First-principles data

crystal  space group  system  theory  remark  result
monoclinic K2TiOS2  C2/c  -  HSE06  -  calculated direct band gap 2.60 eV; bandgap calculated with spin–orbit coupling (SOC) 2.56 eV
trigonal TaMoSSe3  P3m1  -  rev-vdW-DF2  -  N(E) within ~0.2 eV of EF 0.481 states/eV per atom
Hf3Bi2Sb  Cmcm  -  optB86b-vdW  -  mass per unit volume 12.54 g/cm3; ΔE vs. competing phases -10 meV atom⁻¹; DOS(EF) 0.48 per eV per atom
cubic TiCo4Rh  F-43m  -  r2SCAN  -  Re εr at 633 nm wavelength -6.0; ε2 at 633 nm 27
monoclinic K2WF7  C2/c  -  r2SCAN+U  -  calculated direct band gap 1.95 eV; bandgap calculated with spin–orbit coupling (SOC) 1.95 eV
triclinic Cu2FeCl6  P-1  -  r2SCAN+U+rVV10  -  me* 11.00 mₑ
hexagonal LaTeF  P6_3/mmc  -  vdW-DF3-opt1  doubtful: it includes the strain energy of another functional's geometry  heat of formation -2.87 eV per atom
trigonal Cs2AmBr6  P-3m1  -  r2SCAN+rVV10  -  cesium electric field gradient (Vzz) 0.72 ×10²¹ V/m²; Cs quadrupolar asymmetry parameter ηQ 0.63; magnitude of CQ(Cs) 0.060 MHz; highest nuclear quadrupole resonance frequency of cesium 0.012 MHz; bromine electric field gradient (Vzz) 18.2 ×10²¹ V/m²; Br quadrupolar asymmetry parameter ηQ 0.23
triclinic C11H11Cl2N3O3  P-1  -  r2SCAN+rVV10  -  number of electrons in occupied 2p states per C atom 2.5; C 2p-band center vs. VBM (occupied states) -5.70 eV; number of electrons in occupied 1s states per H atom 0.6; H 1s-band center vs. VBM (occupied states) -5.88 eV; number of electrons in occupied 2p states per O atom 4.6; O 2p-band center vs. VBM (occupied states) -3.41 eV
tetragonal Fe5NiRh2  I4/mmm  -  r2SCAN  -  avg. Bader vol. (Fe) 11.0 Å3; avg. Bader vol. (Ni) 12.5 Å3; avg. Bader vol. (Rh) 16.3 Å3
Nb4P2BN  P-6m2  2 + 2 superlattice  PET-OMat-S (machine-learned potential)  -  heat of formation -0.84 eV per atom
monoclinic GdTa3O9  C2/m  -  HSE06  -  calculated bandgap energy 4.02 eV
rhombohedral LaAlO3(10-14) covered by Si3Ge(112) [diamond structure (110)]  -  -  r2SCAN+rVV10 with HSE06 band edges  -  valence band step from LaAlO3 to Si3Ge 4.74 eV; conduction band step from LaAlO3 to Si3Ge 0.318 eV
BaErAuTe3  Cmcm  -  r2SCAN+rVV10  -  V/N 31.2 A^3/atom
triclinic C6H8Cl2CuN4  P-1  -  r2SCAN+rVV10  -  second-order elastic constant C11 25.5 GPa; second-order elastic constant C12 8.3 GPa; second-order elastic constant C13 11.5 GPa; second-order elastic constant C22 35.7 GPa; second-order elastic constant C23 19.3 GPa; second-order elastic constant C33 28.1 GPa
monoclinic CrGeF4  C2/c  at 3 GPa  PBEsol  -  net spin moment 0.67 μ_B/atom